* orthorhombic NaHClF in Ima2: DFT (r2SCAN) magnetic moment 0.00 μB/formula unit
* orthorhombic YInTiO<sub>5</sub> (yttrium indium titanium oxide) in Cmc2<sub>1</sub>: DFT (r2SCAN) total magnetic moment per formula unit 0.00 μB
* monoclinic Ag<sub>5</sub>Fe<sub>4</sub>Ga<sub>3</sub>Se<sub>12</sub> (silver iron gallium selenide) in C2: DFT (r2SCAN) magnetic moment per formula unit 0.00 μB
* CoRh4Ir5 in P4/mmm: DFT (r2SCAN) magnetic moment per formula unit 0.00 μB
* monoclinic Li<sub>3</sub>Fe<sub>3</sub>CrO<sub>8</sub> (lithium iron chromium oxide) in C2/m: r2SCAN+U total magnetic moment 3.0 μB per formula unit
* tetragonal V<sub>4</sub>FeIr<sub>5</sub> intermetallic in P4/mmm: rMS-RPBEl (remark: other calculations of this phase find no net moment) total spin moment 2.80 μB per formula unit
* Ca3NiPd6Pt2 in R-3m: DFT (r2SCAN) net magnetic moment 0.00 μB/formula unit
* tetragonal Ba<sub>3</sub>Nb<sub>8</sub>O<sub>13</sub> (barium niobium oxide) in I4/mmm: r2SCAN+rVV10 net magnetic moment 0.00 μB/formula unit
* URh6Si4 in P-6m2: DFT (r2SCAN) net moment per formula unit 2.14 μB
* orthorhombic La<sub>3</sub>NiGa<sub>10</sub> intermetallic in Immm: r2SCAN+rVV10 total magnetic moment 0.00 μB/formula unit
* Sr3In8SiI32 in C2/m: optB86b-vdW net moment 0.00 μB/formula unit
* cubic Li<sub>3</sub>Hg intermetallic in Fm-3m: DFT (r2SCAN) net magnetic moment 0.00 μB/formula unit